Computed values

## Ca₂Ge₀.₁₂₅Si₀.₈₇₅O₄ [Pnma, #62], configurationally random alloy
r2SCAN results
alloy formation energy relative to the end members: 0.7 meV per atom
ΔH_mix/[x(1 − x)]: 0.045 eV per shared site
ρ: 3.06 g/cm³
excess volume relative to Vegard's law: 0.0 %

## Ca₁.₂₅Sr₃.₇₅Si₃ [I4/mcm, #140], configurationally random alloy
r2SCAN results
alloy formation energy relative to the end members: 11.2 meV per atom
ΔH_mix/[x(1 − x)]: 0.095 eV per shared site
ρ: 3.10 g/cm³
excess volume relative to Vegard's law: 0.1 %

## CuGa₀.₁₂₅B₀.₈₇₅Se₂ [I4̄2d, #122], configurationally random alloy
r2SCAN results
alloy formation energy relative to the end members: 14.7 meV per atom
ΔH_mix/[x(1 − x)]: 0.537 eV per shared site
ρ: 5.69 g/cm³
excess volume relative to Vegard's law: 0.0 %

## Y₂Mo₁.₇₅Ti₀.₂₅O₇ [I4₁/a, #88], configurationally random alloy
r²SCAN+U results
alloy formation energy relative to the end members: 2.7 meV per atom
ΔH_mix/[x(1 − x)]: 0.135 eV per shared site
total spin moment per atom: 0.32 μB/atom
ρ: 5.76 g/cm³
excess volume relative to Vegard's law: 0.0 %